hybrid DFT (HSE06) predicts that orthorhombic AsLiSr (Pnma) has a cell volume V of 277.6 Å³ and a number of formula units Z of 4.

DFT (PBEsol) gives tetragonal Mg2PdSc2 (I4/mmm) a cell volume V of 207.9 Å³, a number of formula units Z of 2 and a volume per atom of 20.79 Å³.

DFT (r2SCAN) gives orthorhombic CuGaIrNi (Pmmm) a cell volume V of 49.92 Å³ and a number of atoms in the cell of 4.

PET-OMAD-S (machine-learned potential) gives orthorhombic HgSe3Zn2 (Imm2) a cell volume V of 291.2 Å³, a number of atoms in the cell of 12 and a volume per atom of 24.27 Å³.